Computed values

Crystal, Space group, System, Theory, Volume [Å3/atom]
Cu3MoNi3Ta, No. 156, 2/2 superlattice, DFT (PBEsol), 12.2
C10H10Fe, No. 14, at a pressure of 3 GPa, rVV10, 7.7